Computed values

cerium europium nitride (CeEuN₂) in R-3m | r2SCAN | Vzz at the Eu nucleus -5.30 ×10²¹ V/m² | EFG asymmetry (Eu) 0.00 | Eu NQCC (absolute value) 116 MHz | highest pure quadrupole resonance frequency of europium 34.7 MHz | Vzz at the N nucleus 0.44 ×10²¹ V/m² | EFG asymmetry (N) 0.00
La-Pd-Cu-Ga compound LaPdCu₂Ga₂ in Cmmm | r2SCAN | Vzz at the Ga nucleus -5.78 ×10²¹ V/m² | EFG asymmetry (Ga) 0.33 | Ga NQCC (absolute value) 23.9 MHz | highest pure quadrupole resonance frequency of gallium 12.2 MHz
Na3MoH8 in I-42m | r2SCAN | Vzz at the Mo nucleus -6.07 ×10²¹ V/m² | EFG asymmetry (Mo) 0.00 | Mo NQCC (absolute value) 3.23 MHz | highest pure quadrupole resonance frequency of molybdenum 0.969 MHz
Co2Zr3B2N3 in I4/mmm | r2SCAN | Vzz at the Co nucleus 4.62 ×10²¹ V/m² | EFG asymmetry (Co) 0.00 | Co NQCC (absolute value) 46.9 MHz | highest pure quadrupole resonance frequency of cobalt 10.1 MHz | Vzz at the B nucleus -0.28 ×10²¹ V/m² | EFG asymmetry (B) 0.00
Cr-Rh compound CrRh in Pmma | r2SCAN | Vzz at the Cr nucleus 1.62 ×10²¹ V/m² | EFG asymmetry (Cr) 0.18 | Cr NQCC (absolute value) 5.88 MHz | highest pure quadrupole resonance frequency of chromium 2.96 MHz | Vzz at the Rh nucleus -3.07 ×10²¹ V/m² | EFG asymmetry (Rh) 0.33
Pb2IBrF2 in P4mm | r²SCAN+rVV10 | Vzz at the I nucleus -2.67 ×10²¹ V/m² | EFG asymmetry (I) 0.00 | I NQCC (absolute value) 44.4 MHz | highest pure quadrupole resonance frequency of iodine 13.3 MHz | Vzz at the Br nucleus -11.2 ×10²¹ V/m² | EFG asymmetry (Br) 0.00
Sc-Mn-Zn compound Sc₃MnZn₂ in P4/mmm | r2SCAN | Vzz at the Mn nucleus 1.67 ×10²¹ V/m² | EFG asymmetry (Mn) 0.00 | Mn NQCC (absolute value) 13.3 MHz | highest pure quadrupole resonance frequency of manganese 4.00 MHz | Vzz at the Zn nucleus -0.34 ×10²¹ V/m² | EFG asymmetry (Zn) 0.00
Ti6Ni5Rh in C2/m | r2SCAN | Vzz at the Rh nucleus 6.12 ×10²¹ V/m² | EFG asymmetry (Rh) 0.82